According to HSE06 hybrid DFT, TlSe-type In0.5Ga0.5Te (+2% uniaxial strain along [100]) has a theoretical band gap of 0.26 eV.
According to r2SCAN meta-GGA, CaCu2Hf (P4/mmm) has a resistivity times mean free path along worst axis of 34.4 ×10⁻¹⁶ Ω m².
According to r2SCAN meta-GGA, Bi2Mg8Sn (C2/m) has a colour CIELAB (L*) of 86, a colour CIELAB (a*) of 0.00, a colour CIELAB (b*) of -2 and a colour CIELAB (C*) of 2.
At the r2SCAN with HSE06 band edges level, oxygen on the arsenic site in AsBePSn (I2_12_12_1) (in the growth that favours it most) shows a formation energy with Fermi level in mid gap of 3.22 eV.
According to HISS, the (110) surface of ordered Ba0.25Sr0.75S (P4/mmm) (15.2 Å film) has a theoretical band gap of 3.68 eV.
According to r2SCAN meta-GGA, Cm2Rh3Cu (R-3m) has a states at the Fermi level of 0.80 per eV per atom.
According to r2SCAN meta-GGA, ordered Ni3Sn0.2Ge0.8 (P4/mmm) has a states at the Fermi level of 0.46 per eV per atom.
At the r2SCAN shifted to the HSE06 gap level, K4O5Os (C2) shows a theoretical onset above band gap of 0.01 eV, an onset of direct absorption at 10 per μm of 4.33 eV, a direct absorption at 589 nm of 0.00 per μm and an efficiency of an ideal solar cell 0.5 μm thick by direct absorption of 9.5 %.
At the r2SCAN+rVV10 level, SeTa (R-3m) shows an electrons per atom (filled shells, Ta 5d) of 3.9, a band centre from the Fermi level (filled shells, Ta 5d) of -2.92 eV, an electrons per atom (filled shells, Se 4p) of 4.3 and a band centre from the Fermi level (filled shells, Se 4p) of -3.75 eV.
According to r2SCAN+rVV10, P63/mmc Ti3Al(10-10) on I4/mmm MoSi2(001), fit 2 has a work of separation of 4.21 J/m², a shortest distance across of 2.34 Å and a contact potential of -1.11 eV.
According to r2SCAN+rVV10, IrO7Ru2 (Pnma) has a formation energy of -1.04 eV per atom.
According to r2SCAN meta-GGA, the (410) surface of SrMgSi2 (Pnma) (ending in Si over Si and 2 Si) has a surface energy of 0.76 J/m².
According to r2SCAN+rVV10, C32H30N4O10 (P-1) has a formation energy of -0.32 eV per atom.
At the r2SCAN+U level, Dy2NiMnO6 (P21/c) shows a mean Bader charge (Dy) of 2.21 e, a mean Bader charge (Ni) of 1.33 e, a mean Bader charge (Mn) of 1.98 e and a mean Bader charge (O) of -1.29 e.
According to r2SCAN meta-GGA, Sc5Ga2Ge2 (Cmce) has a formation energy of -0.78 eV per atom.
According to r2SCAN meta-GGA, EuPS3 (P2_1/c) (at 300 K) has a frequency below which heat is carried in 100 nm grains (50%) of 35 cm-1 and a frequency below which heat is carried in 100 nm grains (90%) of 65 cm-1.
At the r2SCAN+SOC level, AgLaTe2 (P2/m) shows a valence split off energy of 0.66 eV, a valence spin splitting of 0.00 meV, a valence spin splitting coefficient α of 0.00 eV Å, a conduction spin splitting of 0.00 meV and a conduction spin splitting coefficient α of 0.00 eV Å.
According to r2SCAN+rVV10, amorphous Sb11Se82S7 (remark: a learned potential made the glass) has a mean Born charge (S) of -0.67 e, a mean Born charge (Sb) of 2.73 e and a mean Born charge (Se) of -0.29 e.
According to r2SCAN meta-GGA, Mg2PtRh (P4/mmm) has a states at the Fermi level per eV per atom of its element (Rh 4d) of 0.47 and a states at the Fermi level per eV per atom of its element (Pt 5d) of 0.22.
At the r2SCAN meta-GGA level, manganese gallium sulfide (I-42m) shows an energy above hull of 11 meV/atom, a cohesive energy of 3.87 eV/atom and a density of 3.54 g/cm³. In the lab, MnGa2S4 (α, C2/c) shows a density of 3.6 g/cm³ (X-ray density).
According to r2SCAN meta-GGA, Sc6Se8Y (Fm-3m) has a reflectance (450 nm) of 23 %, a reflectance (550 nm) of 7 %, a reflectance (633 nm) of 12 % and a reflectance (650 nm) of 20 %.
At the r2SCAN meta-GGA level, AuLaNi (C2/m) shows an electrons per atom (filled shells, Au 5d) of 9.6 and a band centre from the Fermi level (filled shells, Au 5d) of -4.91 eV.
According to r2SCAN meta-GGA, the (112) surface of NiTh4N4 (I4/mmm) (no spin) has a surface energy of 1.46 J/m².
According to r2SCAN meta-GGA, Ag3Cl2F6Re (C2/m) has a sizes of spin moments (with spin-orbit coupling, Re) of 0.92 μB.
According to r2SCAN meta-GGA, uranium monoarsenide (R-3m) has a colour CIELAB (L*) of 64, a colour CIELAB (a*) of 2, a colour CIELAB (b*) of -2 and a colour CIELAB (C*) of 2.
According to r2SCAN meta-GGA, Fe2Ir6Ru (P-1) has an elastic constant (C45) of -3.6 GPa, an elastic constant (C46) of 13.7 GPa and an elastic constant (C56) of 2.1 GPa.
At the r2SCAN meta-GGA level, Ca3Pd2P3 (Cmcm) shows a mean interband ε2 from 800 to 2500 nm of 5.4.
At the r2SCAN+rVV10 level, Cl6CuPbRb (C2) shows a distance to the next valence band of its spin of 0.45 eV.
At the r2SCAN meta-GGA level, LaO6RhSr3 (R-3c) shows a hole mass (in the ab plane) of 4.4 m_e and a hole mass (along c) of 2.6 m_e.
According to r2SCAN+rVV10, MgBi3 (Imm2) has a colour CIELAB (L*) of 87, a colour CIELAB (a*) of 0.00, a colour CIELAB (b*) of 3 and a colour CIELAB (C*) of 3.
According to r2SCAN meta-GGA, Ga2InPt8 (C2/m) has an interband ε2 (0.5 eV) of 81, an interband ε2 (0.75 eV) of 58, an interband ε2 (1 eV) of 45, an interband ε2 (1.25 eV) of 37, an interband ε2 (1.5 eV) of 31 and an interband ε2 (2 eV) of 21.
According to r2SCAN+rVV10 with HSE06 band edges, P3_121 Te(10-10) with a R3m NiS(11-20) overlayer (remark: this method failed a lab check: a barrier's change between two metals on one substrate) has an electron barrier of 0.46 eV and a hole barrier of -0.05 eV.